tetragonal Mo-Pd-Au compound MoPd$_5$Au$_2$ [I4/mmm, #139]; DFT-r2SCAN; 11 component of the elastic stiffness tensor in Voigt notation 254 GPa; 12 component of the elastic stiffness tensor in Voigt notation 154 GPa; 13 component of the elastic stiffness tensor in Voigt notation 156 GPa; 33 component of the elastic stiffness tensor in Voigt notation 233 GPa; 44 component of the elastic stiffness tensor in Voigt notation 72.1 GPa; 66 component of the elastic stiffness tensor in Voigt notation 91.1 GPa
orthorhombic Ba$_3$TeSe$_2$ [Immm, #71]; DFT-r2SCAN; electron-phonon contribution to the band gap temperature coefficient at 300 K (fixed lattice) -0.44 meV/K; zero-point vibrational correction to the bandgap without lattice expansion -98 meV; electron-phonon renormalization of the band gap at 300 K (fixed lattice) -193 meV
orthorhombic W-Mo-Ru-Cu compound WMoRuCu [Pmm2, #25], under an applied pressure of 2.5 GPa; DFT-PBEsol; density of electronic states g(E) within roughly 0.2 eV on either side of the Fermi level 0.741 states/eV per atom; average v$_F$ 3.971 10⁵ m/s
orthorhombic Ba-Mg-Ag compound Ba$_3$Mg$_9$Ag$_2$ [Immm, #71]; DFT-r2SCAN; ω$_p$ 3.13 eV; Fermi-surface rms average of v$_F$ 4.17 ×10⁵ m/s; λ × ρ$_0$ 23.8 ×10⁻¹⁶ Ω m²; ω$_p$,min 2.77 eV; ω$_p$,max 3.55 eV; ρλ product along the best axis 19.9 ×10⁻¹⁶ Ω m²
tetragonal Mg-Ag-In compound Mg$_3$Ag$_4$In [P4/mmm, #123]; DFT-r2SCAN; incompressibility 75 GPa
rhombohedral Lu-Co compound LuCo$_3$ [R$\bar{3}$m, #166]; optB88-vdW; net magnetic moment μ 0.89 Bohr magnetons per atom
rhombohedral Mg-Rh compound Mg$_5$Rh$_2$ [R$\bar{3}$m, #166]; DFT-r2SCAN; interband ε$_2$ at 3 eV 12; interband ε$_2$ at 5 eV 4.0
cubic copper molybdenum oxide Cu$_6$MoO$_8$ [Pm$\bar{3}$, #200]; r2SCAN+U; G 42.7 GPa; E 118 GPa; Poisson's ratio 0.38; ρ 6.25 g/cm^3; incompressibility K 167 GPa; universal anisotropy 6.3
monoclinic rubidium barium cerium oxide Rb$_3$Ba$_2$CeO$_6$ [C2/m, #12]; DFT-r2SCAN; μ_0M_s 0.047 T; spin polarization at the Fermi level -100 %
monoclinic Ga$_2$GeBr$_8$ [C2/m, #12]; r2SCAN+rVV10; effective hole mass along a direction tilted 6° from the normal to the b–c plane 1.5 m_0; hole mass along the b-axis 3.8 m_0; hole mass 6° off the c-axis 5.0 m_0
garnet-type Co$_3$Al$_2$Si$_3$O$_{12}$; r2SCAN0; isotropic shear modulus 101 GPa; polycrystalline elastic modulus E 260 GPa; orientation-averaged Poisson's ratio 0.282; elastic stiffness c11 338 GPa; elastic stiffness c12 129 GPa; elastic stiffness c13 129 GPa
orthorhombic bismuth gallium selenide BiGaSe$_3$ [Ama2, #40]; DFT-HSE06; computed E$_g$^dir 1.88 eV
cubic Sc-Co-Ga compound ScCoGa$_3$ [Pm$\bar{3}$m, #221], neutral point defect Sc$_{Ga}$ (14-fold site), supercell of 30 atoms; DFT-r2SCAN; density of electronic states g(E) within roughly 0.4 eV on either side of the Fermi level 0.536 states/eV per atom
rhombohedral Cd$_3$HgS$_2$Te$_2$ [R3m, #160]; Stillinger-Weber (force field); frequency of the lowest Γ-point optical mode (negative values denote imaginary frequencies) 36.47 cm^-1
trigonal TaNb$_2$SiC$_4$ [P3m1, #156], point defect N$_{C}$ (next to 3 Nb and 1 Si), 1/16 substitution; DFT (LDA) (remark: doubtful: it includes the strain energy of another functional's geometry); substitutional energy -2.50 eV
rhombohedral cesium lithium rhodium fluoride Cs$_2$LiRh$_3$F$_{12}$ [R$\bar{3}$m, #166]; DFT-r2SCAN; bulk-to-shear modulus ratio 1.93; P-wave velocity V$_P$ 4.10 km s⁻¹; transverse acoustic velocity 2.27 km s⁻¹; average speed of sound 2.53 km s⁻¹; Debye temp. 302 K; amorphous limit of the lattice thermal conductivity 0.77 W m⁻¹ K⁻¹
rhombohedral Sc-Pd-Ni-Cu compound Sc$_4$PdNi$_2$Cu [R$\bar{3}$m, #166], sheared by +4.5% between the [0001] and [1$\bar{1}$00] axes; DFT-HSE06; computed E$_g$ 0.00 eV
tetragonal niobium vanadium antimonide NbV$_5$Sb$_2$ [P$\bar{4}$m2, #115]; DFT-r2SCAN; niobium 4d density of states at the Fermi energy per eV per niobium atom 0.29; vanadium 3d density of states at the Fermi energy per eV per vanadium atom 0.55; antimony 5s density of states at the Fermi energy per eV per antimony atom 0.002; antimony 5p density of states at the Fermi energy per eV per antimony atom 0.016
orthorhombic La-Mg-Al compound La$_6$Mg$_5$Al [Cmmm, #65]; DFT-r2SCAN; incompressibility 36 GPa
rhombohedral Rb$_6$OBr$_4$ [R$\bar{3}$c, #167]; r2SCAN+rVV10; distance to the convex hull 0.0 meV/atom; cohesive energy 3.02 eV/atom; ρ 3.58 g/cm^3
SrGaSn [P63/mmc]; DFT-r2SCAN; DOS(E$_F$) (with SOC) 0.18 per eV per atom
cubic Zr-Rh-Ni-Ga compound ZrRhNiGa [F$\bar{4}$3m, #216]; DFT-PBEsol (remark: without LO-TO splitting); highest optical phonon frequency at Γ 212 cm^-1
monoclinic Pd-Pt-Au compound Pd$_2$Pt$_2$Au$_3$ [C2/m, #12]; DFT-r2SCAN; palladium 4d density of states at the Fermi energy per eV per palladium atom 0.69; platinum 5d density of states at the Fermi energy per eV per platinum atom 1.11; gold 5d density of states at the Fermi energy per eV per gold atom 0.15
orthorhombic Rh-Pd-Sn compound Rh$_3$PdSn$_2$ [Pmc2$_1$, #26]; DFT-r2SCAN; reflectivity for light of wavelength 450 nm 51 %; reflectivity for light of wavelength 550 nm 54 %; reflectivity for light of wavelength 633 nm 57 %; reflectivity for light of wavelength 650 nm 58 %
Ba2FeO3 [Immm]; DFT-HSE06 (remark: doubtful; without LO-TO splitting); highest optical phonon frequency at Γ 443 cm^-1
rhombohedral BiCr$_3$(BO$_3$)$_4$ [R32, #155]; r2SCAN+U; effective density of states in the valence band at 300 K 2.2e+19 per cm³; valence-band separation E$_{v1}$ − E$_{v2}$ within the VBM spin channel 0.19 eV; energy separation between the spin-up and spin-down valence-band maxima 0.82 eV
rhombohedral indium aluminum chromium oxide InAlCr$_2$O$_6$ [R3, #146], temperature: 600 K; r2SCAN+U; lattice component of thermal conductivity (κ$_l$) 6.9 W m⁻¹ K⁻¹; κ$_L$ (isotopically pure) 6.9 W m⁻¹ K⁻¹; κ$_L$ at 100 nm grain size 4.5 W m⁻¹ K⁻¹; lattice contribution to the thermal diffusivity 1.8 mm²/s; ρc_v 3.73 MJ/(m³ K); heat-capacity-weighted mean anharmonic linewidth relative to frequency (%) 2.1
cubic Mg-In-Ga-Sn compound MgInGaSn [F$\bar{4}$3m, #216]; DFT-r2SCAN; CIELAB lightness L* 96; a* 0.00; CIELAB yellow-blue coordinate b* 0.00; chroma C* 0.00
monoclinic hafnium titanium nitride HfTiN [P2/m, #10]; DFT-PBEsol; density of electronic states g(E) within roughly 0.4 eV on either side of the Fermi level 0.642 states/eV per atom
monoclinic Cs$_2$H$_4$TeO$_6$ [C2/c, #15]; r2SCAN+rVV10 shifted to the HSE06 gap; direct-transition absorption onset at α = 1 × 10⁴ cm⁻¹ 5.16 eV; computed E$_{onset}$ − E$_g$ 0.37 eV; direct-transition absorption onset at α = 10 × 10⁴ cm⁻¹ 6.24 eV; direct absorption coefficient at 589 nm 0.00 per μm; ideal PCE at 0.5 μm absorber thickness (direct transitions only) 0.0 %
monoclinic nickel iridium oxide NiIrO$_4$ [P2/c, #13]; r2SCAN+U; electric field gradient V$_{zz}$ at Ni -0.53 ×10²¹ V/m²; EFG asymmetry (Ni) 0.28; unsigned quadrupole coupling constant (QCC) of Ni 2.06 MHz; highest nuclear quadrupole resonance frequency of nickel 1.04 MHz
tetragonal indium bismuth antimonide In$_4$BiSb$_3$ [I4mm, #107], under an applied pressure of 1.5 GPa; MACE-MPA-0 (machine-learned potential); frequency of the lowest Γ-point optical mode (negative values denote imaginary frequencies) 31.93 cm^-1